Calculations on monoclinic CrP3O9 (space group P21/c) with r2SCAN+U yield a vibrational entropy (50 K) of 13 J/(mol K), a vibrational entropy (100 K) of 43 J/(mol K), a vibrational entropy (200 K) of 117 J/(mol K), a vibrational entropy (298 K) of 185 J/(mol K), a vibrational entropy (600 K) of 351 J/(mol K) and a vibrational entropy (1000 K) of 498 J/(mol K).
Calculations on Cs2NiP2S6 (space group P21/c) with r2SCAN+rVV10 yield a vibrational entropy (50 K) of 59 J/(mol K), a vibrational entropy (100 K) of 143 J/(mol K), a vibrational entropy (200 K) of 272 J/(mol K), a vibrational entropy (298 K) of 362 J/(mol K), a vibrational entropy (600 K) of 540 J/(mol K) and a vibrational entropy (1000 K) of 676 J/(mol K).
Calculations on tetragonal MgZnGeO4 (space group P4122) with r²SCAN yield a vibrational entropy (50 K) of 4.2 J/(mol K), a vibrational entropy (100 K) of 21.7 J/(mol K), a vibrational entropy (200 K) of 70.0 J/(mol K), a vibrational entropy (298 K) of 115.5 J/(mol K), a vibrational entropy (600 K) of 218.4 J/(mol K) and a vibrational entropy (1000 K) of 302.4 J/(mol K).
Calculations on AgCo5S8 (space group F-43m) with r²SCAN yield a vibrational entropy (50 K) of 18 J/(mol K), a vibrational entropy (100 K) of 77 J/(mol K), a vibrational entropy (200 K) of 218 J/(mol K), a vibrational entropy (298 K) of 332 J/(mol K), a vibrational entropy (600 K) of 557 J/(mol K) and a vibrational entropy (1000 K) of 732 J/(mol K).
Calculations on MnInCr2O6 (space group P1) with r2SCAN+U yield a vibrational entropy (50 K) of 6 J/(mol K), a vibrational entropy (100 K) of 29 J/(mol K), a vibrational entropy (200 K) of 97 J/(mol K), a vibrational entropy (298 K) of 163 J/(mol K), a vibrational entropy (600 K) of 311 J/(mol K) and a vibrational entropy (1000 K) of 432 J/(mol K).
Calculations on Ag2In2TeS3 (space group C2) with r2SCAN+rVV10 yield a vibrational entropy (50 K) of 69.6 J/(mol K), a vibrational entropy (100 K) of 144.0 J/(mol K), a vibrational entropy (200 K) of 252.0 J/(mol K), a vibrational entropy (298 K) of 324.8 J/(mol K), a vibrational entropy (600 K) of 459.2 J/(mol K) and a vibrational entropy (1000 K) of 560.0 J/(mol K).
Calculations on BaLa2MnS5 (space group I4/mcm) with r²SCAN yield a vibrational entropy (50 K) of 40.5 J/(mol K), a vibrational entropy (100 K) of 117.9 J/(mol K), a vibrational entropy (200 K) of 237.6 J/(mol K), a vibrational entropy (298 K) of 319.5 J/(mol K), a vibrational entropy (600 K) of 470.7 J/(mol K) and a vibrational entropy (1000 K) of 584.1 J/(mol K).
Calculations on tetragonal LuCrO4 (space group I4122) with r2SCAN+U yield a vibrational entropy (50 K) of 8.4 J/(mol K), a vibrational entropy (100 K) of 32.4 J/(mol K), a vibrational entropy (200 K) of 83.4 J/(mol K), a vibrational entropy (298 K) of 124.2 J/(mol K), a vibrational entropy (600 K) of 212.4 J/(mol K) and a vibrational entropy (1000 K) of 284.4 J/(mol K).
With r2SCAN+U, we obtain for K2CoO2 (space group P21/c) a vibrational entropy (50 K) of 16.0 J/(mol K), a vibrational entropy (100 K) of 52.0 J/(mol K), a vibrational entropy (200 K) of 111.0 J/(mol K), a vibrational entropy (298 K) of 152.5 J/(mol K), a vibrational entropy (600 K) of 233.0 J/(mol K) and a vibrational entropy (1000 K) of 295.5 J/(mol K).
Calculations on triclinic YPSe3S (space group P-1) with r2SCAN+rVV10 yield a vibrational entropy (50 K) of 28.2 J/(mol K), a vibrational entropy (100 K) of 75.6 J/(mol K), a vibrational entropy (200 K) of 149.4 J/(mol K), a vibrational entropy (298 K) of 201.0 J/(mol K), a vibrational entropy (600 K) of 300.0 J/(mol K) and a vibrational entropy (1000 K) of 375.0 J/(mol K).
Calculations on orthorhombic Bi2CuIrO8 (space group Cmmm) with r²SCAN yield a vibrational entropy (50 K) of 24 J/(mol K), a vibrational entropy (100 K) of 78 J/(mol K), a vibrational entropy (200 K) of 185 J/(mol K), a vibrational entropy (298 K) of 272 J/(mol K), a vibrational entropy (600 K) of 458 J/(mol K) and a vibrational entropy (1000 K) of 606 J/(mol K).
Calculations on triclinic ZnIn2Se2S2 (space group P1) with r2SCAN+rVV10 yield a vibrational entropy (50 K) of 36.4 J/(mol K), a vibrational entropy (100 K) of 93.8 J/(mol K), a vibrational entropy (200 K) of 184.8 J/(mol K), a vibrational entropy (298 K) of 247.8 J/(mol K), a vibrational entropy (600 K) of 365.4 J/(mol K) and a vibrational entropy (1000 K) of 453.6 J/(mol K).
With r²SCAN, we obtain for tetragonal Sr2ZnGe2OS6 (space group P-421m) a vibrational entropy (50 K) of 37 J/(mol K), a vibrational entropy (100 K) of 116 J/(mol K), a vibrational entropy (200 K) of 253 J/(mol K), a vibrational entropy (298 K) of 354 J/(mol K), a vibrational entropy (600 K) of 550 J/(mol K) and a vibrational entropy (1000 K) of 700 J/(mol K).
Calculations on double perovskite Ca2CoWO6 with r2SCAN+U yield a vibrational entropy (50 K) of 10 J/(mol K), a vibrational entropy (100 K) of 46 J/(mol K), a vibrational entropy (200 K) of 128 J/(mol K), a vibrational entropy (298 K) of 199 J/(mol K), a vibrational entropy (600 K) of 351 J/(mol K) and a vibrational entropy (1000 K) of 473 J/(mol K).
With r2SCAN+U, we obtain for orthorhombic Ca(VO)2(PO4)2 (space group Fdd2) a vibrational entropy (50 K) of 9 J/(mol K), a vibrational entropy (100 K) of 48 J/(mol K), a vibrational entropy (200 K) of 144 J/(mol K), a vibrational entropy (298 K) of 232 J/(mol K), a vibrational entropy (600 K) of 435 J/(mol K) and a vibrational entropy (1000 K) of 610 J/(mol K).
With r²SCAN, we obtain for monoclinic Bi2O(PO4) (space group C2/c) a vibrational entropy (50 K) of 30.4 J/(mol K), a vibrational entropy (100 K) of 75.2 J/(mol K), a vibrational entropy (200 K) of 146.4 J/(mol K), a vibrational entropy (298 K) of 200.8 J/(mol K), a vibrational entropy (600 K) of 316.0 J/(mol K) and a vibrational entropy (1000 K) of 411.2 J/(mol K).
Calculations on rhombohedral YNiAl4Ge2 (space group R-3m) with r²SCAN yield a vibrational entropy (50 K) of 12.0 J/(mol K), a vibrational entropy (100 K) of 55.2 J/(mol K), a vibrational entropy (200 K) of 146.4 J/(mol K), a vibrational entropy (298 K) of 214.4 J/(mol K), a vibrational entropy (600 K) of 346.4 J/(mol K) and a vibrational entropy (1000 K) of 447.2 J/(mol K).
Calculations on orthorhombic Tl3PS4 (space group Pnma) with r2SCAN+rVV10 yield a vibrational entropy (50 K) of 84.8 J/(mol K), a vibrational entropy (100 K) of 162.4 J/(mol K), a vibrational entropy (200 K) of 266.4 J/(mol K), a vibrational entropy (298 K) of 336.0 J/(mol K), a vibrational entropy (600 K) of 468.0 J/(mol K) and a vibrational entropy (1000 K) of 568.8 J/(mol K).
With r²SCAN, we obtain for scheelite-type KReO4 a vibrational entropy (50 K) of 24.0 J/(mol K), a vibrational entropy (100 K) of 61.2 J/(mol K), a vibrational entropy (200 K) of 119.4 J/(mol K), a vibrational entropy (298 K) of 161.4 J/(mol K), a vibrational entropy (600 K) of 249.0 J/(mol K) and a vibrational entropy (1000 K) of 321.0 J/(mol K). Measurements on it find a standard entropy of 168 J/(mol K).
Calculations on BaLa2RuO7 (space group P21/c) with r²SCAN yield a vibrational entropy (50 K) of 25 J/(mol K), a vibrational entropy (100 K) of 80 J/(mol K), a vibrational entropy (200 K) of 184 J/(mol K), a vibrational entropy (298 K) of 267 J/(mol K), a vibrational entropy (600 K) of 440 J/(mol K) and a vibrational entropy (1000 K) of 575 J/(mol K).
With r²SCAN, we obtain for monoclinic Gd3ONSe2 (space group C2/m) a vibrational entropy (50 K) of 25.2 J/(mol K), a vibrational entropy (100 K) of 77.0 J/(mol K), a vibrational entropy (200 K) of 161.0 J/(mol K), a vibrational entropy (298 K) of 219.8 J/(mol K), a vibrational entropy (600 K) of 334.6 J/(mol K) and a vibrational entropy (1000 K) of 422.1 J/(mol K).
With r²SCAN, we obtain for KGe3TaO9 (space group P-6c2) a vibrational entropy (50 K) of 34 J/(mol K), a vibrational entropy (100 K) of 95 J/(mol K), a vibrational entropy (200 K) of 210 J/(mol K), a vibrational entropy (298 K) of 302 J/(mol K), a vibrational entropy (600 K) of 505 J/(mol K) and a vibrational entropy (1000 K) of 672 J/(mol K).
Calculations on hexagonal LiAl2(OH)6Cl with r2SCAN+rVV10 yield a vibrational entropy (50 K) of 11 J/(mol K), a vibrational entropy (100 K) of 40 J/(mol K), a vibrational entropy (200 K) of 114 J/(mol K), a vibrational entropy (298 K) of 189 J/(mol K), a vibrational entropy (600 K) of 376 J/(mol K) and a vibrational entropy (1000 K) of 541 J/(mol K).
Calculations on tetragonal CdAs2 (space group P41212) with r2SCAN+rVV10 yield a vibrational entropy (50 K) of 19.2 J/(mol K), a vibrational entropy (100 K) of 46.5 J/(mol K), a vibrational entropy (200 K) of 87.9 J/(mol K), a vibrational entropy (298 K) of 115.5 J/(mol K), a vibrational entropy (600 K) of 166.2 J/(mol K) and a vibrational entropy (1000 K) of 204.3 J/(mol K).
Calculations on orthorhombic Cu3VTe2S2 (space group Cmm2) with r²SCAN yield a vibrational entropy (50 K) of 32.8 J/(mol K), a vibrational entropy (100 K) of 92.8 J/(mol K), a vibrational entropy (200 K) of 192.8 J/(mol K), a vibrational entropy (298 K) of 263.2 J/(mol K), a vibrational entropy (600 K) of 396.0 J/(mol K) and a vibrational entropy (1000 K) of 496.8 J/(mol K).
Calculations on Sr3VO6 (space group Cmc21) with r²SCAN yield a vibrational entropy (50 K) of 24 J/(mol K), a vibrational entropy (100 K) of 76 J/(mol K), a vibrational entropy (200 K) of 173 J/(mol K), a vibrational entropy (298 K) of 247 J/(mol K), a vibrational entropy (600 K) of 401 J/(mol K) and a vibrational entropy (1000 K) of 524 J/(mol K).
Calculations on triclinic RbNbO3 with r²SCAN yield a vibrational entropy (50 K) of 19.0 J/(mol K), a vibrational entropy (100 K) of 46.5 J/(mol K), a vibrational entropy (200 K) of 93.5 J/(mol K), a vibrational entropy (298 K) of 130.0 J/(mol K), a vibrational entropy (600 K) of 206.0 J/(mol K) and a vibrational entropy (1000 K) of 267.0 J/(mol K).
With r2SCAN+rVV10, we obtain for orthorhombic CsSeCN (space group Pnma) a vibrational entropy (50 K) of 35.6 J/(mol K), a vibrational entropy (100 K) of 72.8 J/(mol K), a vibrational entropy (200 K) of 119.2 J/(mol K), a vibrational entropy (298 K) of 150.4 J/(mol K), a vibrational entropy (600 K) of 210.4 J/(mol K) and a vibrational entropy (1000 K) of 257.6 J/(mol K).
With r2SCAN+rVV10, we obtain for TiAt2 (space group P-3m1) a vibrational entropy (50 K) of 35.1 J/(mol K), a vibrational entropy (100 K) of 72.0 J/(mol K), a vibrational entropy (200 K) of 118.5 J/(mol K), a vibrational entropy (298 K) of 147.3 J/(mol K), a vibrational entropy (600 K) of 199.2 J/(mol K) and a vibrational entropy (1000 K) of 237.3 J/(mol K).
With r2SCAN+U, we obtain for cubic Ba4MnSn3O12 (space group Im-3m) a vibrational entropy (50 K) of 28 J/(mol K), a vibrational entropy (100 K) of 118 J/(mol K), a vibrational entropy (200 K) of 308 J/(mol K), a vibrational entropy (298 K) of 460 J/(mol K), a vibrational entropy (600 K) of 772 J/(mol K) and a vibrational entropy (1000 K) of 1020 J/(mol K).
With r2SCAN+U+rVV10, we obtain for WCl4 (space group P-1) a vibrational entropy (50 K) of 25.0 J/(mol K), a vibrational entropy (100 K) of 63.0 J/(mol K), a vibrational entropy (200 K) of 125.0 J/(mol K), a vibrational entropy (298 K) of 169.0 J/(mol K), a vibrational entropy (600 K) of 252.5 J/(mol K) and a vibrational entropy (1000 K) of 315.0 J/(mol K). In the lab, WCl4 (C2/m) shows a standard entropy of 198.3 J/(mol K) (298 K).
Calculations on CuAl2-type Ta2Ni with r²SCAN yield a vibrational entropy (50 K) of 9.9 J/(mol K), a vibrational entropy (100 K) of 34.8 J/(mol K), a vibrational entropy (200 K) of 75.6 J/(mol K), a vibrational entropy (298 K) of 102.9 J/(mol K), a vibrational entropy (600 K) of 153.6 J/(mol K) and a vibrational entropy (1000 K) of 191.4 J/(mol K).